Task: estimate the DFT (r2SCAN) result for Tb3Tl5 in Cmcm.
Answer: unit cell volume (Z = 4) 852.2 Å³

Task: estimate the DFT (PBEsol) result for Li2MgSnS4 in I-4.
Answer: unit cell volume 353.5 Å³ and number of formula units Z 2

Task: estimate the hybrid DFT (HSE06) result for TiSn2SiO6 in R3m.
Answer: unit cell volume (hexagonal axes, Z = 3) 335.4 Å³

Task: estimate the PBE+rVV10L result for 1H-CaAlSi in P-6m2.
Answer: unit cell volume 66.40 Å³ and number of formula units Z 1

Q: What does PET-OMAD-S (machine-learned potential) give for Ga4AlN3As2 in Cm?
A: The unit cell volume (Z = 2) is 298.2 Å³.

Task: estimate the r²SCAN+SOC result for SrAc2S2H4 in I4/mmm.
Answer: unit cell volume 344.5 Å³ and number of formula units Z 2

Q: What does DFT (LDA) give for CuAl5 in P-62m?
A: The unit cell volume is 89.59 Å³ and the number of atoms in the cell is 6.

Task: estimate the DFT (r2SCAN) result for AcPaO4 in I4_1/amd.
Answer: unit cell volume (24 atoms) 354.2 Å³